Ni$_{4}$IrPt$_{4}$ (space group I4/mmm) by r²SCAN → formation energy -0.06 eV/atom
FeAs$_{2}$O$_{6}$ (space group C2/m) by r2SCAN+U → isochoric specific heat at 298 K 0.510 J/(g K)
C20H14ClNO4 (space group P-1) by HSE06 → calculated least direct gap 3.41 eV, calculated band gap with spin-orbit coupling 3.37 eV
rubidium hexachloroplatinate(IV) (space group Fm$\bar{3}$m), vacant platinum site, in the growth environment that most promotes this defect by r2SCAN+rVV10 with HSE06 band edges → formation energy with Fermi level at valence band top (charge +2) 3.81 eV, formation energy with Fermi level at valence band top (charge +1) 4.33 eV, formation energy with Fermi level at valence band top (charge 0) 5.22 eV, formation energy with Fermi level at valence band top (charge -1) 7.36 eV, formation energy with Fermi level at valence band top (charge -2) 10.10 eV, formation energy with Fermi level at valence band top (charge -3) 14.05 eV
Li$_{7}$O$_{2}$Cl$_{3}$ (space group I4/mmm) by PBEsol → lowest optical phonon at the zone centre (negative if imaginary) 104.9 cm⁻¹, mean electronic relative permittivity 3.156, long-wavelength refractive index (mean over directions) 1.776, birefringence (extraordinary less ordinary index) -0.004
Sb2O5 (space group C2/c) by r²SCAN → isochoric specific heat at 298 K 0.389 J/(g K)
LaY$_{3}$O$_{6}$ (space group R3) by HSE06+BSE (remark: doubtful) → binding energy of the lowest direct exciton 0.553 eV, energy of the lowest bright exciton 5.434 eV, refractive index at 589 nm with excitons 2.074
Zr2Ni2Bi (space group P4/mbm) by r²SCAN → electrons per atom (filled shells, Bi 6p) 3.6, band centre from the Fermi level (filled shells, Bi 6p) -4.01 eV
AlSiO$_{3}$ (space group P$\bar{3}$1m), mobile holes (h⁺) by HSE06 with spin–orbit coupling → Seebeck coefficient at 300 K (doping 1e+18 per cm³) 510 μV/K, Seebeck coefficient at 300 K (doping 1e+19 per cm³) 314 μV/K, Seebeck coefficient at 300 K (doping 1e+20 per cm³) 139 μV/K, Seebeck coefficient at 300 K (doping 1e+21 per cm³) 48 μV/K
ScZrCo$_{2}$Al (space group Imm2) by r²SCAN → nearest neighbours (Co–Co) 2.23 Å, nearest neighbours (Co–Al) 2.53 Å, nearest neighbours (Zr–Co) 2.62 Å, nearest neighbours (Sc–Co) 2.63 Å
Ba$_{3}$SrTa$_{2}$O$_{9}$(10$\bar{1}$4) surface (space group P6$_{3}$/m) by r²SCAN → surface ionization energy 5.01 eV
Ba$_{2}$Ho(BO$_{3}$)$_{2}$Cl (space group P2$_{1}$/m) by r²SCAN → mean electron effective mass 1.00 m_e
PdPt$_{2}$P (space group Cmcm) by r²SCAN → volume 15.1 Å³/atom
BaSc2(SeO3)4 (space group P-1) by r²SCAN → percent change of axes for 1 percent of volume (a) 0.11, percent change of axes for 1 percent of volume (b) 0.62, percent change of axes for 1 percent of volume (c) 0.21
ordered Sc$_{0.75}$Ga$_{0.25}$N (space group I4/mmm), pressurized to 10 GPa by PBEsol → lowest optical phonon at the zone centre (negative if imaginary) 145.3 cm⁻¹
K$_{3}$Bi$_{2}$PaO$_{9}$ (space group P$\bar{3}$m1) by r²SCAN → mean Bader charge (K) 0.85 e, mean Bader charge (Bi) 2.65 e, mean Bader charge (Pa) 2.97 e, mean Bader charge (O) -1.20 e
Au$_{6}$SiBi$_{2}$ (space group Fm$\bar{3}$m) by r²SCAN → volume 20.6 Å³/atom
Ag$_{2}$In$_{2}$GeSe$_{6}$ (space group Cc) by HSE06 → calculated band gap 1.35 eV; vs expt.: optical gap 1.59 eV (single crystal, 200 K)
C$_{6}$H$_{10}$BF$_{4}$N$_{3}$O$_{2}$ (space group P2$_{1}$) by HSE06 → calculated band gap 5.97 eV
U(PO$_{4}$)F (space group Pnma) by r2SCAN+U → field gradient Vzz (P) 2.18 ×10²¹ V/m², field gradient's asymmetry (P) 0.50, field gradient Vzz (F) 6.37 ×10²¹ V/m², field gradient's asymmetry (F) 0.51
orthorhombic K$_{2}$Se$_{3}$(100) covered by cubic Ir(110), lattice match 2 by r2SCAN+rVV10 (remark: this method failed a lab check: work of separation) → work of separation 2.05 J/m²
Li$_{3}$Y$_{3}$PaS$_{8}$ (space group R$\bar{3}$m) by r²SCAN → site moments (Pa) 0.88 μB
Li$_{3}$Tm$_{3}$ZrS$_{8}$ (space group R$\bar{3}$m) by HSE06 (remark: 4f levels left out) → calculated band gap 2.51 eV
Ba$_{8}$Y$_{4}$Cu$_{12}$O$_{27}$ (space group C2/m) by HSE06 → sizes of the largest moments within atomic spheres (Cu) 0.68 μB